Calculated properties

According to r²SCAN+rVV10 with HSE06 band edges, a V_{K} center in CuKS (Pnma, #62) (remark: further charges may be stable) has a (0/-) thermodynamic transition level above the valence band edge of 0.97 eV and a (0/-) thermodynamic transition level below the conduction band edge of 1.97 eV. According to r²SCAN0, CdI2-type HfSe2 (-3.6% biaxial strain parallel to (0001), zero out-of-plane strain) has a computed E_g of 1.44 eV. Measurements on HfSe2 (P-3m1) find a band gap of 1.13 eV (n-type). At the AM05 level, GeHf (P6_3/mmc, #194) (initial structure: wurtzite) shows a formation energy of -0.21 eV per atom. At the r2SCAN level, the CaCoN(100) surface (P4_2/mmc, #131) (Co2N-terminated, with Ca2N beneath and, on the other side, Ca2N-terminated, with Co2N beneath) shows an average surface formation energy of 1.51 J m⁻² and an azimuthally averaged mean surface stress (tensile > 0) of 1.4 N/m. At the r2SCAN level, Ba2FFeO3 (P4/nmm, #129) shows an antiferromagnetic-to-paramagnetic transition temperature of 335 K, a T_ord (mean field) of 750 K, a Curie–Weiss θ of -700 K, a magnon band width of 83 meV and a spin-wave velocity along the fastest direction of 34 km s⁻¹. At the r²SCAN+rVV10 level, Bi2In5 (C2/m, #12) shows a spectral width of the indefinite-permittivity range of 0.00 eV and an average interband ε₂ between 800 and 2500 nm of 65. According to r²SCAN shifted to the HSE06 gap, KRaY(BO3)2 (R3m) has a n(E ⊥ c) at 589 nm of 1.76 and a refractive index for 589 nm light polarised parallel to the c-axis of 1.71. According to HSE06 + spin-orbit coupling, In6Se7 (P21/m) has a S (undoped, highest-σ direction, 300 K) of 81 μV K⁻¹, a S (undoped, highest-σ direction, 600 K) of -107 μV K⁻¹, a S (undoped, highest-σ direction, 900 K) of -97 μV K⁻¹, an intrinsic Seebeck coefficient along the second most conductive axis at 300 K of -155 μV K⁻¹, an intrinsic Seebeck coefficient along the second most conductive axis at 600 K of 44 μV K⁻¹ and an intrinsic Seebeck coefficient along the second most conductive axis at 900 K of 13 μV K⁻¹. According to r2SCAN, Al3Ba2Ge (Pmm2, #25) has a free-carrier plasma energy without interband screening of 2.44 eV, a minimum principal-axis bare plasma energy ħω_p,min of 2.18 eV, an energy of the lowest-lying plasmon of 10.63 eV, a solar absorptance at zero transmittance of 58 %, a T_lum (film thickness 10 nm) of 34 % and a spectral width of the indefinite-permittivity range of 0.00 eV. According to r2SCAN, GaSiV6 (Amm2, #38) has a Bader volume averaged over V sites of 11.8 Å³, a Bader volume averaged over Ga sites of 16.7 Å³ and a Bader volume averaged over Si sites of 18.1 Å³. According to HSE06, I-42d AgAlSe2(110) on I-42d MgGeAs2(110) (remark: not checked against measurements) has a valence band lineup (AgAlSe2 measured from MgGeAs2) of -0.78 eV and a conduction band lineup (AgAlSe2 measured from MgGeAs2) of 0.00 eV. According to r²SCAN+rVV10 with HSE06 band edges, Zr on La's site in La3ZnGaSe7 (P63) (remark: further charges may be stable) has a number of singly occupied orbitals in the +1 charge state of 0.00, a number of singly occupied orbitals in the 0 charge state of 1 and a number of singly occupied orbitals in the -2 charge state of 1. At the r2SCAN level, Lu7O12Y (I2_12_12_1, #24) shows a K_0 of 161 GPa. According to r2SCAN, SrCa2PN (P4/mmm) has a formation energy of -1.12 eV per atom. According to r2SCAN, CaCuMnSe4Zn (P3m1, #156) has a total magnetic moment per atom of 0.00 μB/atom. According to PBEsol, InAl2GaBAs5 (Cm) has an electron effective mass of 0.33 m_0.